First-principles data

r²SCAN+rVV10 shifted to the HSE06 gap predicts that monoclinic Hg2SeO2F2 in P2/c, #13 has a refractive index at long wavelengths of 2.03, an electronic permittivity of 4.11, a refractive index at 589 nm of 2.09, a birefringence at long wavelengths of 0.378, a birefringence at 589 nm of 0.437 and a Abbe number of 21.